Simulation summary

According to DFT-r2SCAN, Cu3Zn3Te2O12 in I213 has a calculated band gap of 1.27 eV. According to WC, PdIr$_7$Si$_4$ in I$\bar{4}$2m has a calculated band gap of 0.00 eV. At the DFT-HSE06 level, Sm$_5$O$_4$(SeO$_3$)$_2$Cl$_3$ in C2/m (remark: 4f levels left out) shows a calculated band gap of 5.32 eV. At the DFT-HSE06 level, Cs$_2$Sr$_3$Br$_8$ in C2/m shows a calculated band gap of 5.67 eV. According to DFT-HSE06, Cu8AuGa7O16 in P1 has a calculated band gap of 0.66 eV. At the HSE06+D3 level, EuMnO3 in Pnma shows a calculated band gap of 1.64 eV. According to DFT-HSE06, BiInSn2Se5 in Cmc21 has a calculated band gap of 1.43 eV. At the DFT-PBEsol level, CsRb$_2$CrF$_6$ in Fm$\bar{3}$m shows a calculated band gap of 2.44 eV. At the DFT-HSE06 level, Mg$_2$Al$_2$Te$_2$S$_3$ in P$\bar{3}$m1 shows a calculated band gap of 2.97 eV. At the DFT-HSE06 level, NaMgSb in P4/nmm shows a calculated band gap of 1.59 eV. According to DFT-HSE06, SbNSe in P2$_1$/c has a calculated band gap of 1.82 eV. According to DFT-r2SCAN, Fe2Co3Ga in P-3m1 has a calculated band gap of 0.00 eV. According to DFT-HSE06, CsPbLaO3 in P21/m has a calculated band gap of 3.76 eV. According to HSE12s, the (100) SrZn$_2$AlSi surface in I4mm (4.2 Å thin film) has a calculated band gap of 0.00 eV. At the DFT-HSE06 level, C$_{20}$H$_{20}$Cl$_4$CuN$_{14}$ in P$\bar{1}$ shows a calculated band gap of 2.87 eV. According to DFT-HSE06, C$_9$H$_9$ClCuN$_5$ in P$\bar{1}$ has a calculated band gap of 3.79 eV.